DFT results

r2SCAN+rVV10 gives Pnma MoO3(100) on a P-3m1 CaMg2As2(0001) substrate a work per unit area to separate the interface into two free surfaces of 1.21 J/m^2, a shortest interfacial contact distance of 1.96 Å and an interface dipole potential of 3.09 eV.
r2SCAN+U gives monoclinic Mn4NiO8 (C2/m) (at 300 K) an ω at 50% κ_ph accumulation (100 nm grains) of 119 cm-1 and an ω at 90% κ_ph accumulation (100 nm grains) of 346 cm-1.
DFT (r2SCAN) gives hexagonal Al3CoY3Si2 (P-62m) a CIELAB lightness L* of 76, a CIELAB red-green coordinate a* of 1, a yellowness (b*) of 0.00 and a metric chroma C*_ab of 1.
Meep, on r2SCAN with the gap of HSE06 gives monoclinic RuBiO4 (P21/c) a 248 nm extinction ratio as a wire-grid polarizer of 23.2 dB and an optical transmission through the wire-grid polarizer (WGP) at 248 nm of 49 %.
r2SCAN+U predicts that tetragonal Os2Ti3O10 (P42/mnm) has a theoretical density of 7.12 g/cm³.
DFT (r2SCAN) gives tetragonal In2Pt9Zr (P4/mmm) an average Zr Bader charge of 1.96 e, an average Pt Bader charge of -0.47 e and an average In Bader charge of 1.12 e.
DFT (r2SCAN) predicts that rhombohedral AlAuAg2Y4 (R-3m) (remark: metallic, and in good metals electrons carry most of the heat) has a Pugh's ratio B/G of 2.67, a longitudinal speed of sound of 4.05 km/s, a S-wave velocity V_S of 2.02 km/s, a Debye sound velocity v_D of 2.27 km/s, a Debye temperature θ_D of 235 K and a theoretical minimum κ_L of 0.55 W/(m K).
DFT (PBEsol) gives tetragonal Al4InSb5 (I-4) a computed direct gap E_g,dir of 1.103 eV.